Ni2Pd4Si3 in No. 38
functional: DFT (PBEsol)
unit cell volume (18 atoms): 231.4 Å³

IrRuZn6 in No. 25
functional: r2SCAN meta-GGA
unit cell volume (8 atoms): 108.3 Å³

GaGe2SbTe5 in No. 156
functional: rev-vdW-DF2
unit cell volume (Z = 1): 254.9 Å³

TiRhGe in F-43m
functional: r2SCAN meta-GGA
unit cell volume: 204.1 Å³
number of atoms in the cell: 12